DFT results

[r2SCAN+rVV10] cubic ZrN(100)/cubic TiC(100) interface: interfacial work of separation = 1.74 J/m^2, minimum interfacial distance = 2.48 Å, work function difference (film minus the substrate) = -2.41 eV
[r2SCAN+rVV10] fcc Pb(110)/tetragonal V₃B₂(110) interface: interfacial work of separation = 2.68 J/m^2, minimum interfacial distance = 2.71 Å, work function difference (film minus the substrate) = -1.10 eV
[r2SCAN+rVV10] α-Ge₃N₄(101̄0)/cubic Ge(110) interface: interfacial work of separation = 2.54 J/m^2, minimum interfacial distance = 1.84 Å, dipole potential step across the interface = 0.211 eV
[r2SCAN+rVV10] Mn₂NiSe₄ in bilayer form (remark: this method failed a lab check: work of separation): work of adhesion = 0.466 J/m^2